Computed values

1. monoclinic In₆NSb₃As₂ [Cm]: DFT (PBEsol) volume of the conventional unit cell 681.9 Å³, number of formula units Z 2
2. hexagonal W₂AlN [P6₃/mmc]: PET-OMAD-S (machine-learned potential) volume of the conventional unit cell 101.1 Å³, number of atoms in the cell 8, volume per atom 12.63 Å³